Crystal; Symmetry; Functional; Result
HfZr2Ir2CuAl3; Amm2; r2SCAN; "unscreened plasma energy of free electrons 3.50 eV; least unscreened plasma energy over polarisations 1.28 eV; lowest plasmon 16.96 eV; plasmonic quality −ε1/ε2 at 633 nm 0.02; sunlight absorbed by an opaque piece 41 %; daylight through a 10 nm film 20 %"
MnTa2(P2O7)3; P21/c; r2SCAN+U; mean electron mass 6.70 m_e
LiF(100) [Fm-3m]/Ba3TiS5(001) [I4/mcm] stack; -; r2SCAN+rVV10 with HSE06 band edges; "valence offset (film less substrate) -6.03 eV; conduction offset (film less substrate) 3.62 eV"
PuRh3B2; P6/mmm; r2SCAN; "mean Bader charge (Pu) 1.21 e; mean Bader charge (Rh) -0.36 e; mean Bader charge (B) -0.06 e"